Simulation summary

## CaMo4Au2 (space group P4mm, #99)
r²SCAN results
remark: the magnetic order is undecided
net moment: 0.29 μB/formula unit